Simulation summary

[r²SCAN+rVV10] melt-quenched amorphous Al–Ti–Hf–Sr–O (11.3 at.% Al, 11 at.% Ti, 10.2 at.% Hf, 4 at.% Sr and 63.4 at.% O) (remark: a learned potential made the glass): mass density = 5.538 g/cm3, Young's modulus = 124.584 GPa, average coordination number of the cations = 5.721, average distance between bonded atoms = 2.060 Å, energy of formation from the elements = -3.415 eV per atom
[r2SCAN meta-GGA] In₃Te₂ (R-3m): ρ = 6.14 g/cm3, formation energy with respect to competing phases = 139 meV atom⁻¹, energy of cohesion = 2.59 eV per atom, density of states at the Fermi level = 0.33 per eV per atom
[r²SCAN+D4] GeAs₄Te₇ (P-3m1): ρ = 6.26 g/cm3, formation energy with respect to competing phases = 27 meV atom⁻¹
[r2SCAN meta-GGA] NdRuGeF (P4/nmm): ρ = 8.04 g/cm3, formation energy with respect to competing phases = 66 meV atom⁻¹, density of states at the Fermi level = 0.35 per eV per atom
[r2SCAN meta-GGA] Ca₃Ni₇B₂ (P6₃/mmc): ρ = 5.79 g/cm3, formation energy with respect to competing phases = 8 meV atom⁻¹, energy of cohesion = 4.58 eV per atom, density of states at the Fermi level = 0.31 per eV per atom
[r2SCAN meta-GGA] Rh (Amm2): ρ = 12.13 g/cm3, formation energy with respect to competing phases = 72 meV atom⁻¹, energy of cohesion = 5.37 eV per atom, density of states at the Fermi level = 1.28 per eV per atom [experiment: Rh (Fm-3m): density = 12.41 g/cm³ (wrought metal), cohesive energy = 5.77 eV per atom (heat of sublimation)]
[r2SCAN meta-GGA] Eu₃U₂O₁₀ (C2/m) (remark: elastically unstable): ρ = 9.21 g/cm3
[r2SCAN meta-GGA] AlB2-type ThSi₂: ρ = 7.81 g/cm3, formation energy with respect to competing phases = -30 meV atom⁻¹, energy of cohesion = 5.72 eV per atom, density of states at the Fermi level = 0.43 per eV per atom [experiment: density = 7.828 g/cm³ (hexagonal, X-ray)]
[r2SCAN meta-GGA] Na₂MgF₄ (Pbam): ρ = 2.97 g/cm3, energy of cohesion = 4.39 eV per atom
[r2SCAN meta-GGA] a-CoHfMoB (atomic ratio Co:Hf:Mo:B = 73:13:8:6) (remark: a learned potential made the glass): mass density = 10.1 g/cm3
[r²SCAN+rVV10] amorphous Si77Ge23 oxide (remark: a learned potential made the glass): mass density = 2.568 g/cm3, Young's modulus = 56.562 GPa, average coordination number of the cations = 3.995, average distance between bonded atoms = 1.649 Å, energy of formation from the elements = -2.665 eV per atom
[HSE06+D3] alpha-CF₄ (C2/c), 1.5 GPa: ρ = 2.496 g/cm3, nearest-neighbor distance averaged over all atoms = 1.324 Å, minimum first-shell distance around F = 1.324 Å, maximum distance from F to its first-shell neighbors = 1.325 Å
[r²SCAN+rVV10] Rb₂ZnCl₄ (Pnma): ρ = 3.07 g/cm3
[r²SCAN+rVV10] ScNiZn₃Bi₄ (R3m): ρ = 8.90 g/cm3, formation energy with respect to competing phases = 194 meV atom⁻¹, energy of cohesion = 2.80 eV per atom, density of states at the Fermi level = 0.47 per eV per atom
[r2SCAN meta-GGA] GaS (Pnnm): ρ = 3.70 g/cm3, formation energy with respect to competing phases = 66 meV atom⁻¹, energy of cohesion = 3.61 eV per atom [experiment: GaS (P63/mmc): density = 3.864 g/cm³]
[r2SCAN meta-GGA] Rh₂O₃(III): ρ = 8.13 g/cm3, formation energy with respect to competing phases = -33 meV atom⁻¹, energy of cohesion = 4.76 eV per atom [experiment: density = 8.19 g/cm³ (III, orthorhombic, X-ray density, metastable at room temperature, X-ray diffraction)]
[r2SCAN meta-GGA] AgSn₂Te₃ (P-3m1): ρ = 6.91 g/cm3, formation energy with respect to competing phases = 11 meV atom⁻¹, energy of cohesion = 2.91 eV per atom, density of states at the Fermi level = 0.41 per eV per atom
[r2SCAN meta-GGA] Ni9Sn (P-3m1): ρ = 9.43 g/cm3, formation energy with respect to competing phases = 54 meV atom⁻¹, energy of cohesion = 4.51 eV per atom, density of states at the Fermi level = 1.04 per eV per atom
[r²SCAN+rVV10] Sr5Bi3N (I4/mcm): ρ = 5.95 g/cm3, formation energy with respect to competing phases = 42 meV atom⁻¹, energy of cohesion = 3.50 eV per atom
[optB86b-vdW] ZnSnSbP (Cc): ρ = 5.20 g/cm3, formation energy with respect to competing phases = 30 meV atom⁻¹
[r2SCAN meta-GGA] beta-MgMoO4 (C2/m): ρ = 3.81 g/cm3, formation energy with respect to competing phases = -46 meV atom⁻¹, energy of cohesion = 5.61 eV per atom
[r2SCAN meta-GGA] NaTlZnS₂ (C2/m): ρ = 4.863 g/cm3, nearest-neighbor distance averaged over all atoms = 2.562 Å, lattice constant a = 17.18 Å, length of lattice vector b = 3.985 Å, cell length c = 7.907 Å, conventional unit-cell parameter β = 115.8 deg
[r²SCAN+U] Zn₂Ti₂O₅ (Pmn2₁): ρ = 5.04 g/cm3, formation energy with respect to competing phases = 94 meV atom⁻¹
[r2SCAN meta-GGA] Cr₄GaGeC₂ (P-6m2): ρ = 6.54 g/cm3
[r²SCAN+U] V₂Mo₃O₁₄ (P2/c): ρ = 3.80 g/cm3, formation energy with respect to competing phases = 40 meV atom⁻¹
[r2SCAN meta-GGA] Cs₃SrSiS₄I (P2₁): ρ = 3.56 g/cm3, formation energy with respect to competing phases = 73 meV atom⁻¹, energy of cohesion = 3.74 eV per atom
[r2SCAN meta-GGA] Sc2CoP (Amm2): ρ = 4.46 g/cm3, formation energy with respect to competing phases = 36 meV atom⁻¹, energy of cohesion = 4.99 eV per atom, density of states at the Fermi level = 0.44 per eV per atom
[r2SCAN meta-GGA] LuPd2Ag2 (C2/m): ρ = 11.41 g/cm3, formation energy with respect to competing phases = 115 meV atom⁻¹, energy of cohesion = 4.14 eV per atom, density of states at the Fermi level = 0.40 per eV per atom
[r2SCAN meta-GGA] Ga₂Al₂GeO₈ (C2/m): ρ = 4.90 g/cm3, formation energy with respect to competing phases = 3 meV atom⁻¹, energy of cohesion = 5.51 eV per atom
[r²SCAN+rVV10] BaLa₇As₆SeS (Pmmm): ρ = 5.86 g/cm3, formation energy with respect to competing phases = 31 meV atom⁻¹, energy of cohesion = 5.47 eV per atom, density of states at the Fermi level = 0.18 per eV per atom
[r2SCAN meta-GGA] Sb₂TeSe₂ (R3m): ρ = 5.82 g/cm3, formation energy with respect to competing phases = 13 meV atom⁻¹, energy of cohesion = 2.71 eV per atom
[r2SCAN meta-GGA] HfTaAuN (P-3m1): ρ = 15.59 g/cm3, formation energy with respect to competing phases = 161 meV atom⁻¹, energy of cohesion = 6.56 eV per atom, density of states at the Fermi level = 0.55 per eV per atom